Computed values

DFT-r2SCAN predicts that Zr5Ir2 (C2/c) has a density of states at the Fermi level with spin-orbit coupling of 0.67 per eV per atom and an E_coh (SOC) of 6.39 eV per atom.
optB86b-vdW gives IrRh2Te3S6 (C2/m) (remark: doubtful: it includes the strain energy of another functional's geometry) a formation enthalpy of -0.35 eV per atom.
DFT-r2SCAN gives GdCuAl (P-62m) a bulk modulus B_0 of 85 GPa.
r²SCAN+U predicts that V2OF5 (P1) (at 300 K) has a grain-interior phonon thermal conductivity parallel to a at 100 nm grain size of 4.7 W/(m K), a single-grain lattice thermal conductivity κ_l (b axis, 100 nm grain) of 4.8 W/(m K) and an intragrain lattice thermal conductivity along c for a grain size of 100 nm of 5.7 W/(m K).
DFT-r2SCAN predicts that Ta2WCo9 (P4/mmm) has a main component V_zz of the EFG tensor at Ta of 0.50 ×10²¹ V/m², an EFG asymmetry parameter η at the Ta site of 0.00, an unsigned quadrupole coupling constant (QCC) of Ta of 38.0 MHz, a highest nuclear quadrupole resonance frequency of tantalum of 8.14 MHz, a main component V_zz of the EFG tensor at W of -0.83 ×10²¹ V/m² and an EFG asymmetry parameter η at the W site of 0.00.
DFT-r2SCAN predicts that Sr3Ga4O9 (P-1) has a pressure shift rate of the highest-frequency vibrational mode of 5.8 cm-1/GPa, a Grüneisen parameter of the highest-frequency mode of 0.62, a lowest mode Grüneisen constant from 50 cm-1 upwards of -0.9 and an incompressibility of 80 GPa.
DFT-r2SCAN predicts that Sr3CuRhO6 (C2/c) has a maximum local moment m_max of 0.59 μ_B, a spontaneous magnetization of 0.00 T and a FM stabilisation energy against the most favourable competing order of -12 meV per magnetic atom.
DFT-r2SCAN gives W2Mo2CH2(111) (Pbam) a vacuum work function of 4.38 eV.
r²SCAN+rVV10 predicts that a self-trapped hole (STH) in InSe3 (P1) has a polaron self-trapping energy of 0.04 eV, an E_t − E_v of 0.22 eV and a lattice distortion energy of 0.18 eV.
rev-vdW-DF2 gives CoAlCl6 (C2/m) a formation enthalpy of -1.26 eV per atom.
r²SCAN+D3(BJ) predicts that Cd_{Tl} in BaTlAs (P3m1) (1 in 9) (remark: doubtful: it includes the strain energy of another functional's geometry) has a substitution energy of 0.42 eV.
DFT-r2SCAN gives Sm3Co11B4 (P6/mmm) a mean atomic volume of 12.0 Å3/atom.